Computed values

Task: estimate the PBEsol result for LaPdMgGa2 [F222] (remark: doubtful: it relaxed to a cell whose proportions differ from the given one's by over 8%).
Answer: unit cell volume (20 atoms) 404.0 Å³ and volume per atom 20.20 Å³

Q: What does r2SCAN give for Mn2CuAu6 [P42/mnm]?
A: The unit cell volume is 293.8 Å³, the number of atoms in the cell is 18 and the volume per atom is 16.32 Å³.

Task: estimate the r2SCAN result for C11b NbSi2 [I4/mmm].
Answer: unit cell volume 87.90 Å³ and number of atoms in the cell 6

Q: What does r2SCAN+rVV10 give for CsNiPaSe3 [P21/m]?
A: The unit cell volume (12 atoms) is 348.2 Å³ and the volume per atom is 29.02 Å³.

Task: estimate the SevenNet-0 (machine-learned potential) result for MgNi2O4 [I41/a].
Answer: unit cell volume (28 atoms) 287.3 Å³

Q: What does HSE06+D3 give for C14H14N4O6 [P-1]?
A: The unit cell volume is 340.4 Å³ and the number of atoms in the cell is 38.

Task: estimate the SevenNet-0+D3(BJ) (machine-learned potential) result for Sb2Te3 [R-3m].
Answer: unit cell volume (hexagonal axes) 470.2 Å³, number of formula units Z 3 and volume per atom 31.35 Å³

Q: What does PBEsol give for Sn2SiGe7 [Cm]?
A: The unit cell volume is 494.0 Å³ and the number of formula units Z is 2.

Task: estimate the PBEsol result for Ca2Zn3SSe4 [R3m].
Answer: unit cell volume (hexagonal axes, Z = 3) 770.1 Å³ and volume per atom 25.67 Å³

Task: estimate the r2SCAN+U result for KCu4MgV3O13 [P21/m].
Answer: unit cell volume (Z = 2) 529.8 Å³ and volume per atom 12.04 Å³

Task: estimate the r2SCAN+U+rVV10 result for KMnCrCl5 [C2/c].
Answer: unit cell volume 826.9 Å³, number of atoms in the cell 32 and volume per atom 25.84 Å³

Task: estimate the BEEF-vdW result for HfAs [Cmcm].
Answer: unit cell volume (Z = 12) 469.7 Å³